Computed values

Within DFT (r2SCAN), BaCd₂ (#74) is found to have a unscreened plasma energy of free electrons of 2.99 eV, a least unscreened plasma energy over polarisations of 2.63 eV, a lowest plasmon of 7.69 eV, a plasmonic quality −ε1/ε2 at 633 nm of 0.40, a sunlight absorbed by an opaque piece of 38 % and a daylight through a 10 nm film of 31 %.
In₂Se₅Sn (#1) was studied in r²SCAN+rVV10, where its mean electron effective mass equals 0.21 m_e.
A neutral C interstitial in SrCuGaSi2 (I-4m2) (25-atom cell, from the pure elements) was studied in hybrid DFT (HSE06) (remark: doubtful: it includes the strain energy of another functional's geometry), where its formation energy equals 2.59 eV.
Ba2MgAg6Ga (R-3m) was studied in DFT (r2SCAN), where its mean Bader basin volume (Ba) equals 31.2 Å³, its mean Bader basin volume (Mg) equals 8.8 Å³, its mean Bader basin volume (Ag) equals 28.2 Å³ and its mean Bader basin volume (Ga) equals 18.5 Å³.
As₄Ni₂Pd₂TiZr₂ (#6) was studied in DFT (r2SCAN), where its bulk modulus equals 141 GPa.
CuSn2Sb3 (Cc) was studied in r²SCAN+rVV10, where its states at Fermi level with spin-orbit coupling equals 0.06 per eV per atom.
La2Pt2Au3 (C2/m) was studied in DFT (r2SCAN), where its permittivity at 633 nm (ε1) equals 1.6 and its permittivity at 633 nm (ε2) equals 14.
Within GW (G₀W₀@r²SCAN), AgFSrTe (#129) is found to have a calculated band gap of 2.58 eV.
GaS₃Y (#40) was studied in r²SCAN+rVV10 and r²SCAN, where its mean longitudinal polar phonon equals 40 meV.
Sr6UO8 (Fm-3m) was studied in r²SCAN+U, where its net magnetic moment equals 0.13 μB/atom.
CuHfNiO₄ (#7) was studied in r²SCAN+U, where its magnetisation equals 0.00 T.
Within DD-RSH-CAM, a La dopant on a Hg site in Hg₃S₄Zn (#215) is found to have a transition level above valence band (+1/0) of 1.28 eV and a transition level below conduction band (+1/0) of 0.00 eV.
CaMg14ZnO16 (Pmmm) was studied in DFT (r2SCAN), where its electrons per atom (filled shells, Zn 3d) equals 9.9, its band centre from the valence band top (filled shells, Zn 3d) equals -4.65 eV, its electrons per atom (filled shells, O 2p) equals 5.5 and its band centre from the valence band top (filled shells, O 2p) equals -2.68 eV.
P₂SrZn₂ (#164) was studied in DFT (r2SCAN), where its rms displacement at 298 K (Sr, c) equals 0.090 Å, its rms displacement at 298 K (Sr, perpendicular to c) equals 0.085 Å, its rms displacement at 298 K (Zn, c) equals 0.099 Å, its rms displacement at 298 K (Zn, perpendicular to c) equals 0.096 Å, its rms displacement at 298 K (P, c) equals 0.083 Å and its rms displacement at 298 K (P, perpendicular to c) equals 0.080 Å.
Bi2SiO5 (Cmc21) was studied in DFT (r2SCAN), where its onset of strong absorption (10 per μm) equals 4.824 eV, its reflectance at 589 nm equals 14.44 %, its refractive index at 589 nm equals 2.225, its extinction coefficient at 589 nm equals 0.000, its refractive index at 193 nm equals 2.581 and its extinction coefficient at 193 nm equals 1.299.
Within hybrid DFT (HSE06), a C dopant on an As site in Al₃As₄Ga (#215) is found to have a transition level above valence band (0/-1) of 0.07 eV and a transition level below conduction band (0/-1) of 1.82 eV.
TiSnS3Se (Cm) was studied in r²SCAN+rVV10, where its density of states within about 0.2 eV of the Fermi level equals 0.148 states/eV per atom.
Within hybrid DFT (HSE06), NaTl4Np3S8 (R-3m) is found to have a calculated gap of one spin of 2.25 eV.
Within r²SCAN+rVV10, AuBi₂Y₆ (#189) is found to have a log moment slope with log volume of 0.52.
Within DFT (r2SCAN), Ba3Ga2Sn2 (Immm) is found to have a plasma frequency of 2.06 eV, a rms Fermi velocity of 4.30 ×10⁵ m/s, a resistivity times mean free path of 51.1 ×10⁻¹⁶ Ω m², a lowest plasma frequency of 0.83 eV, a highest plasma frequency of 2.72 eV and a resistivity times mean free path along best axis of 30.2 ×10⁻¹⁶ Ω m².
BePtSe₃ (#62) was studied in r²SCAN+rVV10, where its volume equals 19.4 Å³/atom.
Within r²SCAN+U, Ba2YMoO6 (I4/mmm) is found to have an electron mass (in the ab plane) of 1.6 m_e and an electron mass (along c) of 0.91 m_e.
Within DFT (r2SCAN), Al₃La₁₂Y (#123) is found to have a permittivity at 633 nm (ε1) of -15 and a permittivity at 633 nm (ε2) of 26.
Within DFT (r2SCAN), In₄MgNi₂ (#166) is found to have a field gradient Vzz (Mg) of -2.95 ×10²¹ V/m², a field gradient's asymmetry (Mg) of 0.00, a quadrupole coupling size (Mg) of 14.2 MHz and a highest NQR line (Mg) of 4.26 MHz.
Within r²SCAN with HSE06 band edges, S on O's site in ZrOS (P213) (remark: further charges may be stable) is found to have a zero phonon line (electron capture at charge +1) of 2.69 eV, a relaxation energy (electron capture at charge +1) of 0.39 eV, a mean phonon energy (electron capture at charge +1) of 37 meV and an emission peak if radiative (electron capture at charge +1) of 2.30 eV.
Ca₃Pd₂Zn₉ (#71) was studied in DFT (r2SCAN), where its shear modulus equals 29 GPa and its Young's modulus equals 77 GPa.
The (110) surface of BaCaZn (I4mm) (13.6 Å film) was studied in hybrid DFT (HSE06), where its work function equals 2.60 eV.
Within DFT (r2SCAN), a (001)-oriented pyrite-type N₂Si surface (6.7 Å thick layer) is found to have a share of 589 nm light that the free film absorbs of 0.000 % and a share of 193 nm light that the free film absorbs of 9.645 %.
Within AM05, Al₆TiZr (#123) is found to have a formation energy of -0.43 eV/atom.
A Cd dopant on a Mg site in LaMg₂Pd (#63) (1 in every 12 substituted) was studied in PBEsol+SOC, where its density of states within about 0.4 eV of the Fermi level equals 0.572 states/eV per atom.
Within r²SCAN+rVV10, Cl₆CsLiPb (#149) is found to have a mean Bader basin volume (Cs) of 38.8 Å³, a mean Bader basin volume (Li) of 3.6 Å³, a mean Bader basin volume (Pb) of 16.4 Å³ and a mean Bader basin volume (Cl) of 33.2 Å³.
Within DFT (r2SCAN), CoAgCu (C2/m) is found to have a volume of 13.3 Å³/atom.